W2TaSi6 (Fmmm) | SevenNet-0 (machine-learned potential) | volume of the conventional unit cell (36 atoms) 507.5 Å³
Li6NCl3 (P-3m1, #164) | GGA-PBEsol | volume of the conventional unit cell 139.0 Å³ | number of atoms in the cell 10 | volume per atom 13.90 Å³
Na2PtS2 (Cmc21) | r2SCAN meta-GGA | volume of the conventional unit cell (20 atoms) 400.2 Å³
Rb2NaIrBr6 (P-3m1) | HSE06 hybrid DFT | volume of the conventional unit cell 349.8 Å³ | number of atoms in the cell 10
Tl2MgSiTe3Se (Cm, #8) | PET-OMat-S (machine-learned potential) | volume of the conventional unit cell (16 atoms) 514.1 Å³
Ti3O4 (C2/m) | r2SCAN+U | volume of the conventional unit cell 306.0 Å³ | number of formula units Z 4
Zn4Se2TeS (I-42m, #121) | SevenNet-l3i5 (machine-learned potential) | volume of the conventional unit cell 385.1 Å³ | number of atoms in the cell 16 | volume per atom 24.07 Å³
Y4Mg3Ru (P4/mmm) | r2SCAN meta-GGA | volume of the conventional unit cell (8 atoms) 205.4 Å³
fluorite-type PtAl2 (Fm-3m) | WC | volume of the conventional unit cell 205.6 Å³ | number of atoms in the cell 12 | volume per atom 17.13 Å³
Zn4HgS3Te2 (Imm2, #44) | AM05 | volume of the conventional unit cell (20 atoms) 477.4 Å³
Zn5SSe2Te2 (R3m) | r2SCAN meta-GGA | volume of the conventional unit cell (hexagonal axes, 30 atoms) 730.8 Å³ | volume per atom 24.36 Å³
RhTeBr (R3m, #160) | rVV10 | volume of the conventional unit cell (hexagonal axes) 234.5 Å³ | number of formula units Z 3
Ge2HfTiO6 (P4/mmm, #123) | MACE-MPA-0 (machine-learned potential) | volume of the conventional unit cell 129.5 Å³ | number of formula units Z 1 | volume per atom 12.95 Å³
SiAs4Se8 (P-4) | r2SCAN+rVV10 | volume of the conventional unit cell (13 atoms) 359.2 Å³
Pb2SeBr2 (R-3m, #166) | rev-vdW-DF2 | volume of the conventional unit cell (hexagonal axes, Z = 3) 492.4 Å³ | volume per atom 32.83 Å³
InZn2Sb2 (P-3m1, #164) | OFR2 | volume of the conventional unit cell (5 atoms) 121.6 Å³